Simulation summary

Compound, Space group, System, Functional, Remark, Result, measured
intermetallic Sc3MnGa3, No. 12, -, DFT (r2SCAN), -, nearest neighbours (Mn–Ga) 2.45 Å; nearest neighbours (Ga–Ga) 2.53 Å; nearest neighbours (Sc–Ga) 2.85 Å, -
SrNiGa2, Cmcm, -, DFT (r2SCAN), -, nearest neighbours (Ni–Ga) 2.45 Å; nearest neighbours (Sr–Ni) 3.03 Å, -
rubidium yttrium thorium sulfide (Rb3Y2ThS6), No. 12, -, r2SCAN+rVV10, -, unscreened plasma energy of free electrons 2.13 eV; least unscreened plasma energy over polarisations 1.77 eV; lowest plasmon 0.94 eV; width of clear window above plasmon 0.16 eV; sunlight absorbed by an opaque piece 82 %; daylight through a 10 nm film 94 %, -
β-(AlxGa1−x)2O3 (x = 0.25)–β-AlGaO3 heterointerface on β-AlGaO3(001), -, -, a dielectric-dependent hybrid with spin–orbit coupling, -, electron barrier from the first layer into the second 0.532 eV; theoretical first layer's gap 5.659 eV; theoretical second layer's gap 6.349 eV, -
intermetallic ScTaPt6, No. 123, -, DFT (r2SCAN), -, colour CIELAB (L*) 81; colour CIELAB (a*) 0.00; colour CIELAB (b*) -2; colour CIELAB (C*) 2, -
PdAu6In2, C2/m, -, DFT (r2SCAN), -, mean interband ε2 from 800 to 2500 nm 31, -
Cu2MnSiS4, I-4, -, "HSE06, on the structure from r2SCAN", -, electronic permittivity 6.02, -
potassium barium bismuth oxide (KBa2Bi2O7), No. 139, -, DFT (r2SCAN), -, theoretical band gap 0.00 eV, -
L10 iron palladium, No. 123, at 300 K, DFT (r2SCAN), "metallic, and in good metals electrons carry most of the heat; the lattice part leaves out scattering by electrons, so may be too high", electronic thermal conductivity by Wiedemann Franz at 300 K (PBEsol) 320 W/(m K); lattice thermal conductivity 8.4 W/(m K); isotopically pure lattice thermal conductivity 8.5 W/(m K); lattice thermal conductivity in 100 nm grains 6.6 W/(m K); lattice thermal diffusivity 2.9 mm²/s; isochoric heat capacity 2.86 MJ/(m³ K); heat capacity weighted anharmonic linewidth percent of frequency 2.2, -
bismuth zinc oxide (Bi2ZnO4), No. 12, -, r2SCAN+rVV10, -, vibrational free energy (50 K) 48 meV/atom; vibrational free energy (100 K) 45 meV/atom; vibrational free energy (200 K) 29 meV/atom; vibrational free energy (298 K) 4 meV/atom; vibrational free energy (600 K) -110 meV/atom; vibrational free energy (1000 K) -319 meV/atom, -
C18H14O2Se2, No. 2, -, rVV10, -, theoretical smallest direct gap 0.949 eV, -
TiN (001)–Co2Si-type Ni2Si (101) interface, -, -, r2SCAN+rVV10, -, work of separation 2.05 J/m²; work of adhesion (at most twice the metal's surface energy) 2.05 J/m²; contact angle 81 degrees; spacing 1.91 Å, -
LiPAsN, No. 24, -, DFT (PBEsol), -, volume 14.2 Å³/atom, -
AgScSe2, Cm, -, DFT (r2SCAN), -, energy above hull 52 meV/atom; cohesive energy 4.22 eV/atom; density 5.87 g/cm³, "AgScSe2 (orthorhombic, AgErSe2 type, P212121): density 5.33 g/cm³ (X-ray density)"
praseodymium iridium boride (PrIr2B2), No. 70, -, DFT (r2SCAN), -, field gradient Vzz (B) 1.20 ×10²¹ V/m²; field gradient's asymmetry (B) 0.96; quadrupole coupling size (B) 1.18 MHz; highest NQR line (B) 0.675 MHz, -
yttrium ruthenium germanide (Y3RuGe3), No. 12, -, DFT (r2SCAN), -, "electrons per atom (filled shells, Y 4d) 2.1; band centre from the Fermi level (filled shells, Y 4d) -2.08 eV; electrons per atom (filled shells, Ru 4d) 7.5; band centre from the Fermi level (filled shells, Ru 4d) -2.21 eV; electrons per atom (filled shells, Ge 4s) 1.3; band centre from the Fermi level (filled shells, Ge 4s) -8.78 eV", -
yttrium iridium platinum germanide (YIrPtGe2), No. 129, -, DFT (r2SCAN), -, nearest neighbours (Pt–Ge) 2.43 Å; nearest neighbours (Ir–Ge) 2.47 Å; nearest neighbours (Y–Ge) 3.18 Å, -
SnSiP3, No. 62, -, DFT (r2SCAN), -, plasma frequency 3.08 eV; rms Fermi velocity 5.43 ×10⁵ m/s; resistivity times mean free path 31.6 ×10⁻¹⁶ Ω m²; lowest plasma frequency 2.64 eV; highest plasma frequency 3.45 eV; resistivity times mean free path along best axis 24.6 ×10⁻¹⁶ Ω m², -
GaS (0001)/SiS2 (100), -, -, r2SCAN+rVV10, -, work of separation 0.114 J/m²; shortest distance across 3.56 Å; interface dipole 0.0425 eV, -
AlTi4Se4S4, F-43m, -, r2SCAN shifted to the HSE06 gap, -, refractive index at long wavelengths 3.23; electronic permittivity 10.4; refractive index at 589 nm 3.01; onset of direct absorption at 1 per μm 1.32 eV; theoretical onset above band gap 0.24 eV; onset of direct absorption at 10 per μm 1.41 eV, -
intermetallic Rh3PdPt12, No. 123, -, DFT (r2SCAN), -, mean Bader charge (Rh) 0.30 e; mean Bader charge (Pd) 0.17 e; mean Bader charge (Pt) -0.09 e, -
BiPdSbO6, No. 149, -, DFT (r2SCAN), signs depend on the cell's orientation, second-harmonic coefficient (d22) 25.4 pm/V, -
cobalt aluminum indium germanide (Co4AlIn2Ge), No. 47, -, DFT (r2SCAN), -, lattice constant a 3.003 Å; lattice constant b 4.223 Å; lattice constant c 8.464 Å; density 8.741 g/cm³; mean distance to the nearest neighbour 2.538 Å; mean distance from In to its 14 nearest neighbours 2.766 Å, -
intermetallic AuInSn, No. 46, -, vdW-DF-C09, -, formation energy -0.13 eV/atom, -
Y3GeS2, No. 164, -, DFT (r2SCAN), -, bulk modulus 80 GPa, -
Ca2ZnBi2, Cmc21, holes, r2SCAN with spin–orbit coupling, "The undoped crystal's own electrons and holes change the coefficient by 10 μV/K or more up to 10¹⁹ per cm³ at 300 K, up to 10²⁰ at 600 K and up to 10²⁰ at 900 K, and the second set's often at heavier doping and lower temperature too. Those values, of which some even have their sign reversed, hang on the overlap, and on giving electrons and holes the same relaxation time. r2SCAN can close a real gap. HSE06 gives these bands no gap", Seebeck coefficient at 300 K (doping 1e+18 per cm³) -15 μV/K; Seebeck coefficient at 300 K (doping 1e+19 per cm³) -9 μV/K; Seebeck coefficient at 300 K (doping 1e+20 per cm³) 41 μV/K, -
yttrium ruthenium germanide (YRu2Ge3), No. 63, -, DFT (r2SCAN), -, states at the Fermi level 0.34 per eV per atom, -
ordered Cs1.5Rb0.5PdTe2, No. 5, -, optB88-vdW, doubtful, mean electron effective mass 0.56 m_e, -
U2CmO6, No. 9, -, r2SCAN+U, -, electron mass (along b) 6.9 m_e; electron mass (along c) 40 m_e, -
Ca2NpF8, I4/mmm, -, hybrid DFT (HSE06), -, theoretical band gap 4.08 eV, -
hafnium zirconium nitride (HfZr2N3), No. 164, -, DFT (r2SCAN), -, field gradient Vzz (Hf) 2.02 ×10²¹ V/m²; field gradient's asymmetry (Hf) 0.00; quadrupole coupling size (Hf) 164 MHz; highest NQR line (Hf) 35.2 MHz; field gradient Vzz (Zr) -0.40 ×10²¹ V/m²; field gradient's asymmetry (Zr) 0.00, -
titanium molybdenum boride (TiMo2B2), No. 127, -, DFT (r2SCAN), -, formation energy -0.69 eV/atom, -